With r2SCAN shifted to the HSE06 gap, we obtain for BaWN3 in C2/m, no. 12 a computed onset above band gap of 0.06 eV, an onset of direct absorption at 10 per μm of 2.42 eV, a direct absorption at 589 nm of 1.8 per μm and an efficiency of an ideal solar cell 0.5 μm thick by direct absorption of 19.9 %.

With r2SCAN+rVV10 shifted to the HSE06 gap, we obtain for TlCuThSe3 in Cmcm a computed onset above band gap of 0.32 eV, an onset of direct absorption at 10 per μm of 3.12 eV, a direct absorption at 589 nm of 0.00 per μm and an efficiency of an ideal solar cell 0.5 μm thick by direct absorption of 9.7 %.

With r2SCAN shifted to the HSE06 gap, we obtain for Ag3SeF in P21/c a computed onset above band gap of 0.04 eV, an onset of direct absorption at 10 per μm of 1.79 eV, a direct absorption at 589 nm of 17 per μm and an efficiency of an ideal solar cell 0.5 μm thick by direct absorption of 21.8 %.

Calculations on BaSr2H6 in Immm, no. 71 with r2SCAN shifted to the HSE06 gap yield a computed onset above band gap of 1.58 eV, an onset of direct absorption at 10 per μm of 3.96 eV, a direct absorption at 589 nm of 0.00 per μm and an efficiency of an ideal solar cell 0.5 μm thick by direct absorption of 1.0 %.